Calculated properties

compound  symmetry  system  theory  remark  result  lab value
BaLa2S4  I-42d  (321)-oriented surface  DFT-r2SCAN  -  surface energy σ 0.65 J/m²  -
C5H7Br2N5  Pnma  -  rVV10  without LO-TO splitting  highest-frequency Γ mode without LO–TO splitting 3321 1/cm  -
Cu2ZnSiS4  Pmn21  Ga substituting for Cu, 12.5% Ga  DFT-HSE06  -  computed maximum gap around the Fermi energy 2.124 eV; computed highest occupied to lowest unoccupied eigenvalue gap 2.124 eV  undoped Cu2ZnSiS4 (orthorhombic, wurtzite-derived, Pmn21): band gap 3.04 eV
B3 BeSe  -  at 600 K  DFT-r2SCAN  -  κ_lat 51 W m⁻¹ K⁻¹; κ_L (isotopically pure) 73 W m⁻¹ K⁻¹; phonon thermal conductivity for a grain size of 100 nm 27 W m⁻¹ K⁻¹; thermal diffusivity of the lattice 22 mm²/s; C_V 2.26 MJ/(m³ K); heat-capacity-weighted anharmonic linewidth-to-frequency ratio in percent 0.70  -
AlCCl4CuO  P-1  -  r2SCAN + SOC  -  SOC-induced valence-band spin splitting 0.00 meV; spin-splitting parameter α of the valence band 0.00 eV Å; SOC-induced conduction-band spin splitting 0.00 meV; CB spin-splitting coefficient α 0.00 eV Å  -
O6Te2Tl  Fd-3m  -  DFT-r2SCAN  -  heat of formation -0.99 eV per atom  -
Mn2Ni5Si  P4/mmm  -  DFT-r2SCAN  -  volume 11.2 Å³/atom  -
C5H7N3O3  P2_1/c  at 6 GPa  r2SCAN+D3(BJ)  -  computed band-gap energy 1.92 eV  -
AlRuTi  Cmcm  -  DFT-r2SCAN  -  elastic stiffness constant C44 116 GPa; elastic stiffness constant C55 96.6 GPa; elastic stiffness constant C66 114 GPa  -
Te4YZr  P2/m  -  r2SCAN+rVV10  -  V_zz(Y) -1.92 ×10²¹ V/m²; EFG asymmetry (Y) 0.32; V_zz(Zr) -2.61 ×10²¹ V/m²; EFG asymmetry (Zr) 0.33; absolute value of eQV_zz/h at the zirconium nucleus 11.1 MHz; highest NQR transition frequency for Zr 3.26 MHz  -
AlGaNiPd  P4mm  -  DFT-HSE06  -  heat of formation -0.74 eV per atom  -
NiAs-type SnCu  P63/mmc  -  rMS-RPBEl  -  density of electronic states g(E) within roughly 0.2 eV on either side of the Fermi level 0.326 states/eV per atom; mean Fermi velocity ⟨v_F⟩ 11.70 10⁵ m/s  -
Al2Fe2IrPtTi2  P-4m2  -  DFT-r2SCAN  -  mean Bader atomic volume of titanium 8.9 Å3; mean Bader atomic volume of iron 14.4 Å3; mean Bader atomic volume of iridium 25.5 Å3; mean Bader atomic volume of platinum 24.9 Å3; mean Bader atomic volume of aluminum 5.7 Å3  -
Pd6SbZr  P4/mmm  -  DFT-r2SCAN  -  nearest-neighbour spacing d(Pd–Pd) 2.79 angstrom; shortest Zr–Pd bond length 2.81 angstrom; shortest Pd–Sb bond length 2.84 angstrom  -
BaMg2Zn2Sn2  R-3m  -  DFT-r2SCAN  -  imaginary dielectric function ε_2 (interband only) at 0.5 eV 2.7; imaginary dielectric function ε_2 (interband only) at 0.75 eV 25; imaginary dielectric function ε_2 (interband only) at 1 eV 25; imaginary dielectric function ε_2 (interband only) at 1.25 eV 26; imaginary dielectric function ε_2 (interband only) at 1.5 eV 31; imaginary dielectric function ε_2 (interband only) at 2 eV 28  -
AlMnY  Imma  -  DFT-r2SCAN  -  V_zz(Al) 1.31 ×10²¹ V/m²; EFG asymmetry (Al) 0.22; absolute value of eQV_zz/h at the aluminum nucleus 4.64 MHz; highest NQR transition frequency for Al 1.38 MHz  -